DFT results

HSE06+BSE predicts that CHN (space group I4mm) has an exciton binding energy (lowest direct state) of 4.246 eV, an E_X (lowest bright state) of 5.378 eV and a n(589 nm) with excitonic effects of 1.610.

r2SCAN predicts that orthorhombic IrCu₄Zn (space group Cmmm) has a single-crystal elastic constant C44 of 87.7 GPa, a single-crystal elastic constant C55 of 97.5 GPa and a single-crystal elastic constant C66 of 102 GPa.

r2SCAN+rVV10 gives rhombohedral nickel monotelluride (space group R3̄m) an ε″ (interband, 0.5 eV) of 26, an ε″ (interband, 0.75 eV) of 45, an ε″ (interband, 1 eV) of 35, an ε″ (interband, 1.25 eV) of 25, an ε″ (interband, 1.5 eV) of 21 and an ε″ (interband, 2 eV) of 11.

r2SCAN predicts that rhombohedral K₃PO₃S (space group R3c) has an electron mass m* in the basal (ab) plane of 0.50 m_0 and an electron effective mass along c of 0.42 m_0.

r2SCAN predicts that tetragonal Na₅LaMo₄O₁₆ (space group I4₁/a) has a volume of 14.8 Å³ per atom.

PET-OMat-S (machine-learned potential) predicts that trigonal ScInN₂ (space group P3m1) has a wavenumber of the lowest-lying optical phonon at the Brillouin zone centre (negative if imaginary) of 121.3 1/cm, a lattice thermal conductivity (κ_xx + κ_yy + κ_zz)/3 at 300 K of 59.76 W/(m·K), a phonon thermal conductivity κ_ph in the plane normal to c at 300 K of 67.36 W/(m·K), a lattice thermal conductivity parallel to c (300 K) of 44.56 W/(m·K) and an orientation-averaged phonon thermal conductivity at 300 K for isotopically pure material of 60.04 W/(m·K).

HSE06 predicts that SrP (space group Immm) (on the lattice of SrAs) has a calculated energy gap of 0.76 eV.

r2SCAN gives rhombohedral Sc₆OsO₁₂ (space group R3̄) an E_coh with spin-orbit coupling of 6.74 eV per atom.

rSCAN predicts that RbCuGaF6 (space group P312) (remark: doubtful: the average over energy may be far from the value at the Fermi level itself, and can even change the other way) has an average DOS within approximately ±0.2 eV of the Fermi level of 0.595 states/eV per atom.

r2SCAN predicts that InAsO4 (space group Pnma) has a largest phonon frequency in the Brillouin zone of 939 1/cm, a zone-center wavenumber ν_LO of the highest longitudinal mode of 939 1/cm, a DOS-weighted average phonon frequency ω_av of 395 1/cm, a first-moment Debye temperature of 758 K, a maximum phonon gap width Δω_max of 155 1/cm and an energy of zero-point lattice vibrations of 73.5 meV per atom.

rVV10 gives CuF3 (space group C2/m) (-0.8% biaxial strain in the (001) plane) (remark: without LO-TO splitting) a highest optical phonon frequency at Γ of 476 1/cm.

MS1 gives hexagonal SnGe₂ (space group P6₂22) an average DOS within approximately ±0.2 eV of the Fermi level of 0.448 states/eV per atom.